Simulation summary

HSE06 predicts that a neutral Sn interstitial in Ca2MgPt4Sn3 in P-4m2 (30-atom cell) has a density of states N(E) averaged over approximately E_F ± 0.4 eV of 0.347 states/eV per atom.

r2SCAN gives the (101̄4) hexagonal NdZnSn surface in P6₃/mmc (outermost layer Zn, subsurface Sn, Sn, Zn and 4 Nd) an out-of-plane displacement of outer zinc atoms (positive away from the slab centre) of -0.54 Å.

r2SCAN gives MgWPt6 in Fm-3m an absorptive part of the interband relative permittivity at 0.5 eV of 83, an absorptive part of the interband relative permittivity at 0.75 eV of 68, an absorptive part of the interband relative permittivity at 1 eV of 38, an absorptive part of the interband relative permittivity at 1.25 eV of 38, an absorptive part of the interband relative permittivity at 1.5 eV of 36 and an absorptive part of the interband relative permittivity at 2 eV of 37.

r2SCAN predicts that tetragonal ScSnNbO₆ in P4₂nm (remark: signs depend on the cell's orientation) has a r33 of 4.07 pm/V, a r13 of 0.79 pm/V and a r51 of 0.61 pm/V.

r2SCAN gives rhombohedral In₂B₃P₂Sb₃ in R3m a density of states N(E) averaged over approximately E_F ± 0.2 eV of 0.214 states/eV per atom.

r2SCAN predicts that Y6Ru5Zn in Cmmm has a zz component of the Zn electric-field-gradient tensor in its principal axis system of 0.76 ×10²¹ V/m², a Zn-site field-gradient asymmetry parameter of 0.27, an absolute value of eQV_zz/h at the zinc nucleus of 2.26 MHz and a highest Zn NQR frequency of 0.667 MHz.

r2SCAN+rVV10 predicts that triclinic C₁₆H₁₅N₃O₂S in P1̄ has a zz component of the S electric-field-gradient tensor in its principal axis system of 2.22 ×10²¹ V/m², a S-site field-gradient asymmetry parameter of 0.53, an absolute value of eQV_zz/h at the sulfur nucleus of 3.72 MHz and a highest S NQR frequency of 1.94 MHz.

r2SCAN predicts that Sc2Ga9Al in P4/mmm has a computed bandgap energy of 0.0 eV.